r²SCAN predicts that ErAg₂In (space group Fm3̄m, No. 225) has an Er 5d projected DOS at the Fermi level (states/eV per Er atom) of 0.71, an Ag 4d projected DOS at the Fermi level (states/eV per Ag atom) of 0.046, an In 5s projected DOS at the Fermi level (states/eV per In atom) of 0.020 and an In 5p projected DOS at the Fermi level (states/eV per In atom) of 0.32.